First-principles data

BaNi3P3 (Pm-3n)
functional: r2SCAN
Ba 5p orbital occupancy per atom: 6.0
occupied Ba 5p band centre relative to EF: -12.96 eV
Ni 3d orbital occupancy per atom: 8.8
occupied Ni 3d band centre relative to EF: -2.36 eV
P 3p orbital occupancy per atom: 4.0
occupied P 3p band centre relative to EF: -3.70 eV

C14H18MgO (C2/c)
functional: r2SCAN+rVV10
H 1s orbital occupancy per atom: 0.7
mean energy of the filled hydrogen 1s states measured from the valence band edge: -6.07 eV
C 2p orbital occupancy per atom: 3.0
mean energy of the filled carbon 2p states measured from the valence band edge: -4.71 eV
O 2p orbital occupancy per atom: 4.5
mean energy of the filled oxygen 2p states measured from the valence band edge: -5.10 eV